C26H18Se2 (#2), under 2 GPa pressure by LDA (remark: doubtful) => average electron effective mass 5.46 m_0
Zr3AlN2 (P63/mmc), Sn substituting for Zr (6-fold site), 1 in 24 by optPBE-vdW (remark: doubtful: the cell's symmetry or starting geometry may have kept it from a lower structure) => substitution energy 6.68 eV